First-principles data

[r2SCAN meta-GGA] KMn2F7 (Cmmm): volume of the conventional unit cell (Z = 2) = 274.1 Å³, volume per atom = 13.70 Å³
[r2SCAN meta-GGA] Cu3Si3B2 (#2): volume of the conventional unit cell = 1048 Å³, number of formula units Z = 10
[DFT (PBEsol)] B3 zinc oxide: volume of the conventional unit cell (8 atoms) = 94.73 Å³
[MACE-MPA-0 (machine-learned potential)] HT-clinoenstatite magnesium metasilicate: volume of the conventional unit cell (Z = 8) = 447.3 Å³
[PET-OMat-S+D3(BJ) (machine-learned potential)] MgMn2O8 (#164): volume of the conventional unit cell = 155.0 Å³, number of atoms in the cell = 11
[r2SCAN-L] Ca2IrAgN (#123): volume of the conventional unit cell (Z = 1) = 96.86 Å³
[DFT-LDA] PdLiIn2 (#225): volume of the conventional unit cell = 266.0 Å³, number of atoms in the cell = 16
[r2SCAN meta-GGA] Ta6HfRu (#65): volume of the conventional unit cell = 285.0 Å³, number of atoms in the cell = 16